BEEF-vdW predicts that MgAlInSiO₆ (space group R3) has a conduction-band effective mass of 0.35 m_0.

r²SCAN+U predicts that Ra2NiTaO6 (space group Fm-3m) has a V/N of 13.8 Å³ per atom.